First-principles data

crystal	symmetry	functional	calculated Eg [eV]
NaAg₂Np₃S₈	R3m, #160	HSE06	0.06